Simulation summary

PbTa2O6 (space group P-31m) by r2SCAN meta-GGA → cell volume 131.2 Å³, number of atoms in the cell 9